Calculated properties

r2SCAN+U+rVV10 predicts that KSrMn₂Br₈ (P3̄) has a Mn magnetic moment of 4.27 μB.
DFT-r2SCAN gives CoNi₂ (Pnma) a Co magnetic moment of 2.01 μB.
r2SCAN+U+rVV10 predicts that NaCuNpBr₆ (P3̄1c) has a Np magnetic moment of 2.99 μB.
DFT-r2SCAN gives Mn₂FeAs₂ (Ibam) a Mn magnetic moment of 4.11 μB, a Fe magnetic moment of -2.59 μB and an As magnetic moment of -0.05 μB.
r2SCAN+U+rVV10 gives NaLiCoBr₄ (I4̄) a Co magnetic moment of 2.61 μB and a Br magnetic moment of 0.04 μB.
r2SCAN+U+rVV10 predicts that CsMgMoCl₆ (P312) has a Mo magnetic moment of 2.16 μB.
DFT-r2SCAN predicts that YZr2Ag (P4mm) has an Y magnetic moment of 0.18 μB.
DFT-r2SCAN gives Sc₂WMn₅B₂ (P4/mbm) a Sc magnetic moment of -0.33 μB, a W magnetic moment of -0.94 μB and a B magnetic moment of -0.25 μB.
r2SCAN+rVV10 gives Cs₃NaU₃Se₈ (R3̄m) a U magnetic moment of 2.02 μB.
r2SCAN+U gives Rb₃Ag₂NiF₉ (P3̄m1) an Ag magnetic moment of 0.53 μB and a Ni magnetic moment of -1.63 μB.
DFT-r2SCAN gives Ti₂Fe₂Ir₂ZnAl (P4̄m2) an Ir magnetic moment of 0.05 μB.
DFT-r2SCAN gives Ti₅Al₂Sn (I4/mcm) a Sn magnetic moment of -0.03 μB.